At the r2SCAN meta-GGA level, Mn3Au5 (P4/mmm) shows a D(E) averaged from about 0.2 eV below to about 0.2 eV above EF of 0.317 states/eV per atom, a degree of spin polarisation around EF of -13.29 % and a highest spin moment of any atom of 4.146 μB.
At the r2SCANh level, CaO6Ta2 (Pnma, #62) shows a static dielectric constant of 38.6. Measurements on CaO6Ta2 (phase not stated) find a static permittivity of 21.2 (microwave dielectric ceramic).
At the vdW-DF3-opt2 level, Ru shows an aggregate shear modulus of 205 GPa, a polycrystalline elastic modulus E of 510 GPa, an isotropic transverse contraction ratio of 0.243, an elastic stiffness coefficient c11 of 597 GPa, an elastic stiffness coefficient c12 of 194 GPa and an elastic stiffness coefficient c13 of 182 GPa. As measured, it has a shear modulus of 173 GPa (hcp), a Young's modulus of 414 GPa (hcp, 293 K, static), a Poisson's ratio of 0.25 (hcp, 298 K, annealed), a C11 of 576.3 GPa (hexagonal, single crystal, 293 K, ultrasonic), a C12 of 187.4 GPa (hexagonal, single crystal, 293 K, ultrasonic) and a C13 of 168 GPa (hexagonal, single crystal, 298 K).
At the HSE06 hybrid DFT level, the (011) surface of FInO (Fddd, #70) (a half layer of F termination above O, from the bulk band edges) shows a conduction band minimum below the vacuum level of 4.75 eV.
At the r2SCAN+rVV10 with HSE06 band edges level, a vertical PtSe2/In2Se3-tet heterostructure of monolayers (remark: this method failed a lab check: barrier for holes) shows a valence band offset of In2Se3-tet with respect to PtSe2 of 0.341 eV.
According to r2SCAN meta-GGA, As2NiTa (Pnma, #62) has a lightness (L*) of 74, an a* of 2, a colour coordinate b* of 3 and a C* (CIELAB color) of 3.
At the HSE06 hybrid DFT level, AgFeO6Se2 (Pna21, #33) shows a calculated smallest direct gap of 3.08 eV.
According to r2SCAN with HSE06 band edges, a Co-on-Mg substitution in CdMg5O6 (C2/m, #12) (site 2a at 0 0 0) has a zero-phonon energy for electron capture at a centre of charge +2 of 3.90 eV, a lattice relaxation energy for electron capture by the +2 charge state of 0.81 eV, an average phonon energy for electron capture in charge state +2 of 70 meV, a lower bound on the electron–phonon coupling strength (Huang–Rhys S) for electron capture at defect charge +2 of 11.6 and a photoluminescence peak energy for radiative recombination of a conduction-band electron with the defect in charge state +2 of 3.09 eV.